{"formula": "rhombohedral Zn15Cu2Ca2", "sg": "#166", "xc": "r2SCAN", "bandwidth of hyperbolic dispersion [eV]": 0.00, "average interband ε₂ between 800 and 2500 nm": 57}
{"formula": "cubic MgSrCs2I6", "sg": "#225", "xc": "r2SCAN+rVV10", "average volume per atom [Å^3/atom]": 44.7}
{"formula": "trigonal VTi2Sc2NaN6", "sg": "#164", "case": "double counting: fixed, bands: r2scan, kelvin: 600", "xc": "r2SCAN+DMFT at 600 K with a fixed double counting", "minimum of the magnetic-ion character at the VBM and at the CBM (DMFT, 0 if gapless or if the gap is set by a wide band) [%]": 0.00}
{"formula": "hexagonal Al3CoSc3Ge2", "sg": "#189", "xc": "r2SCAN", "ε′(633 nm)": 11, "imaginary part of the dielectric constant at a wavelength of 633 nm": 20}
{"formula": "rhombohedral In2CuPd4Sr", "sg": "#166", "xc": "r2SCAN", "density of states at the Fermi energy [per eV per atom]": 0.45}
{"formula": "ilmenite-type VCuO3(20-25)", "sg": "#148", "case": "terminated by 2 O over Cu, from the bulk band edges", "xc": "r2SCAN", "surface electron affinity [eV]": 5.01}
{"formula": "Pmc21 AlInN2(110) [wurtzite (10-10)]/R-3m Sr2NBr(0001) stack", "xc": "r2SCAN+rVV10", "work of interfacial separation [J m-2]": 0.322, "shortest nearest-neighbour distance across the interface [angstrom]": 2.90, "potential step due to the interface dipole [eV]": 0.527}
{"formula": "clinopyroxene NiCaGe2O6", "xc": "r2SCAN+U and HSE06", "electronic contribution to the dielectric constant": 3.39, "ionic dielectric constant ε_ion": 5.60, "refractive index": 1.84, "optical birefringence": 0.041, "R (below E_g)": 0.088, "optical polarizability [Å³ per formula unit]": 12.5}
{"formula": "α-quartz GeO2", "sg": "P3121", "case": "Al on Ge's site next to F on O's site", "xc": "HSE06", "remark": "shallow levels aren't counted", "max. stable charge state [e]": 1}
{"formula": "hexagonal AlBaSi", "sg": "#187", "xc": "r2SCAN", "lightness (L*)": 67, "CIELAB red-green coordinate a*": -1, "color parameter b*": 1, "C*": 1}
{"formula": "orthorhombic Al2Sr3Si2", "sg": "#71", "xc": "HSE06 with spin–orbit coupling", "intrinsic Seebeck coefficient along the a axis at room temperature [μV/K]": -9, "intrinsic Seebeck coefficient along the a axis at 600 K [μV/K]": -18, "intrinsic Seebeck coefficient along the a axis at 900 K [μV/K]": -24, "thermopower S (undoped, b direction, 300 K) [μV/K]": 9, "thermopower S (undoped, b direction, 600 K) [μV/K]": 14, "thermopower S (undoped, b direction, 900 K) [μV/K]": 17}
{"formula": "tetragonal VFr2Cl5F", "sg": "#107", "xc": "r2SCAN+U+rVV10", "distance to the convex hull [meV per atom]": 1, "ρ_calc [g/cm^3]": 4.31, "formation energy per atom including spin-orbit coupling [eV per atom]": -2.024}